r2SCAN+rVV10 predicts that Pb (001) bonded to Ti-terminated CaTiO3 (010) (orthorhombic perovskite type) (remark: this method failed a lab check: a work of adhesion's change between two substrates) has a work of separation of 0.480 J/m², a work of adhesion (at most twice the metal's surface energy) of 0.484 J/m² and a contact angle of 87.9 degrees.

optB88-vdW gives In2Ga2S3Se (space group P3m1) (at 3 GPa) a calculated band gap of 0.71 eV.